Simulation summary

DFT (r2SCAN) predicts that Cu2Be2O5 (space group Pm, #6) has a cell volume of 1173 Å³ and a number of formula units Z of 14.

SevenNet-0 (machine-learned potential) predicts that CaCoPtSi2 (space group I-4m2, #119) has a cell volume of 162.3 Å³ and a number of atoms in the cell of 10.

MEAM (force field) predicts that Co (space group Fm-3m) has a cell volume (4 atoms) of 44.23 Å³ and a volume per atom of 11.06 Å³.

LAK gives Ge2Sn2STe3 (space group P4mm, #99) a cell volume of 248.1 Å³ and a number of formula units Z of 1.

PET-MAD-S 1.6 (machine-learned potential) gives Hf3TaPd2Sb6 (space group Fmm2, #42) a cell volume (Z = 4) of 1042 Å³.

hybrid DFT (HSE06) gives HfRh2Zn (space group Pmmm) a cell volume of 61.05 Å³ and a number of formula units Z of 1.

hybrid DFT (HSE06) predicts that HgZn3Se4 (space group P-4m2) has a cell volume of 196.8 Å³ and a number of formula units Z of 1.

SCAN+rVV10 gives Sc2Al2AsS3 (space group Imm2, #44) a cell volume (Z = 2) of 291.2 Å³.

hybrid DFT (HSE06) gives Cu2ZnGeTeS3 (space group Cm, #8) a cell volume of 333.1 Å³ and a number of atoms in the cell of 16.

DFT (r2SCAN) gives MoFe4 (space group I4/mmm, #139) (remark: doubtful) a cell volume of 123.8 Å³, a number of atoms in the cell of 10 and a volume per atom of 12.38 Å³.

DFT (r2SCAN) predicts that BaCuSnSb (space group Cmcm) has a cell volume of 440.7 Å³ and a number of atoms in the cell of 16.

r2SCAN+rVV10 gives PdS2Br6 (space group C2, #5) a cell volume (Z = 2) of 567.2 Å³.

DFT-PBEsol gives BaIn (space group P-1, #2) a cell volume (8 atoms) of 288.7 Å³.

PET-OMat-S (machine-learned potential) predicts that CdAu2Ag6Zn3 (space group C2/m) has a cell volume of 416.5 Å³ and a number of atoms in the cell of 24.

DFT (r2SCAN) gives K2NiCl5 (space group I4mm, #107) a cell volume of 437.9 Å³ and a number of atoms in the cell of 16.

r2SCAN+U gives CaLaFeO4 (space group Aem2) a cell volume of 367.9 Å³, a number of formula units Z of 4 and a volume per atom of 13.14 Å³.